Simulation summary

TiCoBi (F-43m) | SevenNet-l3i5 (machine-learned potential) | volume of the conventional unit cell (Z = 4) 220.9 Å³
SrW2O7 (P-1) | r2SCAN meta-GGA | volume of the conventional unit cell (Z = 4) 565.6 Å³
K3NaH4 (Pm-3m) | DFT (PBEsol) | volume of the conventional unit cell 161.5 Å³ | number of formula units Z 1 | volume per atom 20.19 Å³
LaGdN2 (R-3m) | r2SCAN+rVV10 | volume of the conventional unit cell (hexagonal axes) 202.0 Å³ | number of formula units Z 3
Ti3PdN (Pm-3m) | r2SCAN meta-GGA | volume of the conventional unit cell 68.45 Å³ | number of atoms in the cell 5
Hf2CAs (P63/mmc) | HSE06 hybrid DFT | volume of the conventional unit cell 126.5 Å³ | number of atoms in the cell 8
Cr (Pm-3n) | MACE-MPA-0 (machine-learned potential) | volume of the conventional unit cell 94.88 Å³ | number of atoms in the cell 8 | volume per atom 11.86 Å³
HfZrS4 (P-3m1) | r2SCAN+D3(BJ) | volume of the conventional unit cell 135.4 Å³ | number of formula units Z 1
CdAs2 (I4122) | r2SCAN+rVV10 | volume of the conventional unit cell 298.8 Å³ | number of formula units Z 4
AlW7 (Cmmm) | DFT (PBEsol) | volume of the conventional unit cell (Z = 2) 249.0 Å³ | volume per atom 15.56 Å³
Na2Y2Hg3 (I4/mmm) | r2SCAN+rVV10 | volume of the conventional unit cell (14 atoms) 365.0 Å³ | volume per atom 26.07 Å³
La2NiIr (Cm) | HSE06 hybrid DFT | volume of the conventional unit cell (Z = 2) 224.4 Å³